Within r2SCAN, CaB6 in Pm-3m is found to have a unit cell volume (7 atoms) of 70.80 Å³ and a volume per atom of 10.11 Å³.